r2SCAN+rVV10 gives Ni5Al3 [Cmmm] a unit cell volume (Z = 2) of 180.1 Å³ and a volume per atom of 11.25 Å³. HSE06+D3(BJ) gives ZnCdAl₂Cl₈ (zinc cadmium aluminum chloride) [P1] a unit cell volume of 310.3 Å³ and a number of formula units Z of 1. r2SCAN+rVV10 predicts that Cs2Na2CeSe4 [C2/m] has a unit cell volume of 576.5 Å³, a number of formula units Z of 2 and a volume per atom of 32.03 Å³. DFT-PBEsol predicts that HgZnOSe [P3m1] has a unit cell volume (Z = 1) of 75.24 Å³. DFT-HSE06 predicts that Ca₃AsF₃ [P2₁/m] has a unit cell volume (14 atoms) of 304.1 Å³ and a volume per atom of 21.72 Å³. DFT-PBEsol predicts that BaGa2H2 [P-3m1] has a unit cell volume of 83.18 Å³, a number of formula units Z of 1 and a volume per atom of 16.64 Å³. DFT-PBE predicts that AgCu₂Al intermetallic [F4̄3m] has a unit cell volume of 225.4 Å³ and a number of atoms in the cell of 16. HSE06+D3 predicts that Ti2CS [P63/mmc] has a unit cell volume (Z = 2) of 93.52 Å³ and a volume per atom of 11.69 Å³.